DFT results

r2SCAN+rVV10, harmonic, at constant volume run on Bi2InTe4 (R-3m) finished: harmonic heat capacity at 298 K by r2SCAN = 172.2 J/(mol K)
PBEsol+DMFT run on Y2TiAl9 (P-3m1) finished: electronic heat capacity coefficient γ = 10.18 mJ/(mol K²)
DFT-r2SCAN run on Sc4TiTa3N8 (R-3m) finished: energy above hull = 102 meV/atom, cohesive energy = 7.00 eV/atom, states at Fermi level = 0.34 per eV per atom, unenhanced Sommerfeld coefficient = 13.0 mJ/(mol K²), density = 8.56 g/cm³, formation energy with spin-orbit coupling = -1.812 eV/atom
DFT-r2SCAN run on La6PdAl2 (P-62m) finished: energy above hull = 57 meV/atom, cohesive energy = 4.23 eV/atom, states at Fermi level = 1.11 per eV per atom, unenhanced Sommerfeld coefficient = 23.58 mJ/(mol K²), density = 6.01 g/cm³
DFT-r2SCAN run on Ta6V3Fe3C2 (Imm2) finished: energy above hull = 62 meV/atom, cohesive energy = 6.82 eV/atom, states at Fermi level = 0.57 per eV per atom, unenhanced Sommerfeld coefficient = 18.8 mJ/(mol K²), density = 12.35 g/cm³, formation energy with spin-orbit coupling = -0.323 eV/atom
PBEsol+DMFT run on ordered Nb0.5Ta0.5W (Immm) finished: electronic heat capacity coefficient γ = 3.326 mJ/(mol K²)
PBEsol+DMFT run on V4SiSnC2 (P-6m2) finished: electronic heat capacity coefficient γ = 16.344 mJ/(mol K²)
DFT-r2SCAN run on Rh3Pt7 (C2/m) finished: energy above hull = 8 meV/atom, cohesive energy = 5.63 eV/atom, states at Fermi level = 1.34 per eV per atom, unenhanced Sommerfeld coefficient = 31.7 mJ/(mol K²), density = 18.63 g/cm³, formation energy with spin-orbit coupling = -0.023 eV/atom
PBEsol+DMFT run on Ta3WCo2 (Fmm2) finished: electronic heat capacity coefficient γ = 12.618 mJ/(mol K²)
PBEsol+DMFT run on ZrNiGe (Pnma), (001)-oriented surface, 3.6 Å film finished: electronic heat capacity coefficient γ = 5.922 mJ/(mol K²)
DFT-r2SCAN run on bismuth scandate (BiScO3) (C2/c) finished: isochoric heat capacity (50 K) = 21.0 J/(mol K), isochoric heat capacity (100 K) = 45.5 J/(mol K), isochoric heat capacity (200 K) = 83.0 J/(mol K), isochoric heat capacity (298 K) = 101.0 J/(mol K), isochoric heat capacity (600 K) = 118.0 J/(mol K), isochoric heat capacity (1000 K) = 122.0 J/(mol K)
DFT-r2SCAN run on BaCaRu2Si2 (P4mm) finished: energy above hull = 23 meV/atom, cohesive energy = 4.99 eV/atom, states at Fermi level = 0.49 per eV per atom, unenhanced Sommerfeld coefficient = 6.96 mJ/(mol K²), density = 5.15 g/cm³
DFT-r2SCAN run on BaAg2In4 (Cmmm) finished: energy above hull = 92 meV/atom, cohesive energy = 2.76 eV/atom, states at Fermi level = 0.34 per eV per atom, unenhanced Sommerfeld coefficient = 5.67 mJ/(mol K²), density = 7.25 g/cm³
DFT-r2SCAN run on CePt4P2 (Pnma) finished: energy above hull = 15 meV/atom, cohesive energy = 5.76 eV/atom, states at Fermi level = 0.48 per eV per atom, unenhanced Sommerfeld coefficient = 7.84 mJ/(mol K²), density = 13.63 g/cm³, formation energy with spin-orbit coupling = -0.943 eV/atom
r2SCAN+rVV10 run on RbKCa2Sb2 (P4mm) finished: vibrational entropy (50 K) = 52.8 J/(mol K), vibrational entropy (100 K) = 122.4 J/(mol K), vibrational entropy (200 K) = 213.6 J/(mol K), vibrational entropy (298 K) = 270.6 J/(mol K), vibrational entropy (600 K) = 373.8 J/(mol K), vibrational entropy (1000 K) = 450.0 J/(mol K)
PBEsol+DMFT run on WMoGe4 (Cmmm) finished: electronic heat capacity coefficient γ = 3.126 mJ/(mol K²)